r²SCAN+rVV10 predicts that SrTiN2 (001) covered by Pd4Se (100) (remark: this method failed a lab check: work of separation) has an ideal work of separation (W_sep) of 1.99 J m⁻².

r²SCAN+rVV10 gives ZnO (10-10) covered by BeSiN2 (010) an ideal work of separation (W_sep) of 2.15 J m⁻², a minimum interfacial distance of 1.69 Å and an interfacial dipole of 0.662 eV.

r²SCAN+rVV10 predicts that rhombohedral BaTiO3 (11-20) covered by monoclinic Al2O3 (100) has an ideal work of separation (W_sep) of 0.99 J m⁻², a minimum interfacial distance of 1.86 Å and an interfacial dipole of 1.40 eV.

r²SCAN+rVV10 gives AlSb (110) covered by Cu2SnS3 (010) an ideal work of separation (W_sep) of 0.99 J m⁻², a minimum interfacial distance of 2.24 Å and an interfacial dipole of 0.74 eV.

r²SCAN+rVV10 gives Zn2SnO4 (100) [spinel (110)] covered by CaCl2 (010) an ideal work of separation (W_sep) of 1.04 J m⁻², a minimum interfacial distance of 2.21 Å and an interfacial dipole of 2.31 eV.

r²SCAN+rVV10 gives MoSe2 (0001) covered by ZnSnAs2 (101) an ideal work of separation (W_sep) of 0.22 J m⁻², a minimum interfacial distance of 3.15 Å and an interfacial dipole of -0.04 eV.

r²SCAN+rVV10 gives ZrSiO4 (110) covered by PtCoO2 (11-20) (remark: this method failed a lab check: work of separation) an ideal work of separation (W_sep) of 0.89 J m⁻².

r²SCAN+rVV10 gives BeSe (110) covered by NbP (103) (remark: this method failed a lab check: work of separation) an ideal work of separation (W_sep) of 0.61 J m⁻².